{"formula": "Co2NiSi3P6", "sg": "C2", "xc": "PBEsol", "unit-cell volume (Z = 2) [Å³]": 392.2, "volume per atom [Å³]": 16.34}
{"formula": "L10 NiPd", "xc": "mBEEF", "remark": "doubtful", "unit-cell volume (2 atoms) [Å³]": 26.01, "volume per atom [Å³]": 13.00}
{"formula": "ScGaGeSiO7", "sg": "P1", "xc": "r2SCAN", "unit-cell volume [Å³]": 123.9, "number of atoms in the cell": 11}
{"formula": "YNiPb2", "sg": "Cmcm", "xc": "PBEsol", "unit-cell volume [Å³]": 376.0, "number of atoms in the cell": 16, "volume per atom [Å³]": 23.50}
{"formula": "Hg2Be3S4Se", "sg": "R3m", "xc": "PBEsol", "unit-cell volume (hexagonal axes) [Å³]": 560.9, "number of formula units Z": 3}
{"formula": "Mg2ZnAl2", "sg": "P2/m", "xc": "PET-OMAD-S (machine-learned potential)", "remark": "doubtful", "unit-cell volume (Z = 1) [Å³]": 90.40, "volume per atom [Å³]": 18.08}
{"formula": "Ti3Pt2PdCu2Al", "sg": "Amm2", "xc": "SevenNet-l3i5 (machine-learned potential)", "unit-cell volume (Z = 2) [Å³]": 268.5}
{"formula": "Sn4SO7", "sg": "R3", "xc": "MACE-MPA-0 (machine-learned potential)", "unit-cell volume (hexagonal axes, 36 atoms) [Å³]": 450.1}
{"formula": "BaSr2LaO4", "sg": "Cm", "xc": "r2SCAN", "unit-cell volume [Å³]": 288.4, "number of formula units Z": 2}
{"formula": "Mn5N3", "sg": "I4/mmm", "xc": "r2SCAN", "unit-cell volume (16 atoms) [Å³]": 173.3}
{"formula": "Au3PO4", "sg": "P-43m", "xc": "r2SCAN", "unit-cell volume (Z = 1) [Å³]": 117.6}
{"formula": "CaPbAg4Ge2S8", "sg": "P222", "xc": "PBEsol", "unit-cell volume [Å³]": 340.6, "number of atoms in the cell": 16, "volume per atom [Å³]": 21.29}
{"formula": "Y4RuTe", "sg": "Pnma", "xc": "r2SCAN", "unit-cell volume (24 atoms) [Å³]": 641.0}
{"formula": "Sr2PbO4-type Cd2SnO4", "xc": "PBE", "unit-cell volume [Å³]": 186.3, "number of formula units Z": 2}
{"formula": "LiInS", "sg": "Cmcm", "xc": "PBEsol", "unit-cell volume (12 atoms) [Å³]": 262.6}
{"formula": "FePdAl2", "sg": "P4/mmm", "xc": "SevenNet-0 (machine-learned potential)", "unit-cell volume (Z = 1) [Å³]": 51.90}
{"formula": "Bi-I", "xc": "PET-OMAD-S (machine-learned potential)", "unit-cell volume (hexagonal axes) [Å³]": 206.5, "number of atoms in the cell": 6, "volume per atom [Å³]": 34.41}
{"formula": "MgPd5As2", "sg": "C2/m", "xc": "r2SCAN", "unit-cell volume (16 atoms) [Å³]": 251.8}
{"formula": "Hf2TiN", "sg": "P63/mmc", "xc": "r2SCAN", "unit-cell volume (8 atoms) [Å³]": 129.4}
{"formula": "Nd2O3", "sg": "C2/m", "xc": "r2SCAN", "unit-cell volume (Z = 2) [Å³]": 150.7}
{"formula": "Mg2IrAg", "sg": "Fm-3m", "xc": "r2SCAN", "unit-cell volume (Z = 4) [Å³]": 256.3}
{"formula": "Cd4S3Se", "sg": "P-43m", "xc": "PBE", "unit-cell volume [Å³]": 215.9, "number of formula units Z": 1}
{"formula": "Zn14As2S17", "sg": "Cm", "xc": "r2SCAN+rVV10", "unit-cell volume [Å³]": 1339, "number of atoms in the cell": 66}
{"formula": "Al3GaC2O2", "sg": "Fmm2", "xc": "HISS", "unit-cell volume [Å³]": 358.8, "number of formula units Z": 4, "volume per atom [Å³]": 11.21}